Simulation summary

* triclinic SnTeS4 (P-1): r2SCAN+D3(BJ) unit cell volume 143.0 Å³, number of formula units Z 1, volume per atom 23.84 Å³